First-principles data

compound & space group & system & functional & remark & result \\
\hline
FeZrF6 & P-1 & - & r2SCAN+U shifted to the HSE06 gap & - & static refractive index n(0) 1.49; high-frequency dielectric constant 2.22; n at 589 nm 1.51; Δn(λ → ∞) 0.020; birefringence value (Δn) at λ = 589 nm 0.024; Abbe value 49 \\
AgZn$_2$GaSe$_4$ & I-42m, tetragonal & - & PET-OMat-S (machine-learned potential) & - & direction-averaged lattice contribution to the thermal conductivity at 300 K 2.952 W m⁻¹ K⁻¹; κ$_{lat}$ ⊥ c at 300 K 3.001 W m⁻¹ K⁻¹; lattice thermal conductivity κ$_L$ along c at 300 K 2.853 W m⁻¹ K⁻¹; mean κ$_{lat}$ of the monoisotopic crystal at T = 300 K 2.982 W m⁻¹ K⁻¹ \\
Co$_3$(AsO$_4$)$_2$ (cobalt arsenate) & P2$_1$/c, monoclinic & - & r2SCAN+U & - & mean Bader atomic volume of cobalt 10.0 Å^3; mean Bader atomic volume of arsenic 7.6 Å^3; mean Bader atomic volume of oxygen 13.7 Å^3 \\
Ga$_2$B$_2$P$_3$Sb & R3m, rhombohedral & - & PET-OMAD-S (machine-learned potential) & - & frequency of the lowest Γ-point optical mode (negative values denote imaginary frequencies) 64.58 cm^-1 \\
AcAmN$_2$ & R-3m, rhombohedral & - & HSE06 & - & theoretical E$_g$ 0.0 eV \\
Pt$_2$Ag$_3$ & Pm, monoclinic & - & r2SCAN & - & N(E$_F$) 0.44 per eV per atom \\
Ca2Pd3Sb4 & I4/mmm & - & r2SCAN & - & N(E$_F$) 0.41 per eV per atom \\
Ba$_2$AgSbO$_6$ & I4/m, tetragonal & - & r2SCAN + spin-orbit coupling & The undoped crystal's own electrons and holes change the coefficient by 10 μV/K or more up to 10¹⁸ per cm³ at 600 K and up to 10²⁰ at 900 K, and the second set's often at heavier doping and lower temperature too. Those values, of which some even have their sign reversed, hang on the gap, and on giving electrons and holes the same relaxation time. r2SCAN usually makes a gap too narrow. HSE06 gives these bands a gap of 1.86 eV & intrinsic carrier concentration n$_i$ at T = 600 K 1.6e+17 cm^-3; intrinsic carrier concentration n$_i$ at T = 900 K 6.6e+18 cm^-3 \\
YAg$_5$Zn$_2$ & Immm, orthorhombic & - & r2SCAN & - & EFG V$_{zz}$ (Y) -7.55 ×10²¹ V/m²; η$_Q$(Y) 0.20; EFG V$_{zz}$ (Zn) 3.44 ×10²¹ V/m²; η$_Q$(Zn) 0.10; unsigned quadrupole coupling constant (QCC) of Zn 10.1 MHz; highest zero-field quadrupole resonance frequency of the Zn nuclei 3.04 MHz \\
Sr$_3$AsP & P2$_1$/c, monoclinic & - & r2SCAN+rVV10 and r2SCAN & - & centre of the most intense infrared absorption band 242 cm^-1; intensity of the strongest infrared line 356 km/mol; IR intensity summed over all modes 1850 km/mol; max. polar LO freq. 280 cm^-1 \\
Au$_3$Sb$_2$ & Ibam, orthorhombic & (010) facet, thickness t = 5.7 Å & PBEsol & - & DOS within ~0.2 eV of E$_F$ 0.581 states/eV per atom \\
CsSbF$_6$ (cesium hexafluoroantimonate) & R-3, rhombohedral & - & HSE06 & - & theoretical min. direct gap 7.93 eV; theoretical SOC-corrected band gap 7.83 eV; theoretical minimum vertical band gap in the presence of SOC 7.93 eV \\
Li2BaGeSe3S & Cm & - & r2SCAN+rVV10 shifted to the HSE06 gap & - & theoretical absorption onset energy minus bandgap 1.09 eV; direct absorption onset at α = 10 μm⁻¹ 3.96 eV; direct contribution to the absorption coefficient at 589 nm 0.00 per μm; ideal solar cell efficiency η (thickness L = 0.5 μm, direct absorption) 1.7 % \\
Mg$_5$ZnN$_4$ & Pmmn, orthorhombic & - & r2SCAN shifted to the HSE06 gap & - & theoretical absorption onset energy minus bandgap 0.20 eV; direct absorption onset at α = 10 μm⁻¹ 3.38 eV; direct contribution to the absorption coefficient at 589 nm 0.00 per μm; ideal solar cell efficiency η (thickness L = 0.5 μm, direct absorption) 16.0 % \\
CoCO3 & Cmcm & - & r2SCAN+U & - & theoretical min. direct gap 3.51 eV \\
NaPb2VF8 & P-1 & - & r2SCAN+U & - & net spin moment 0.0 μB/atom \\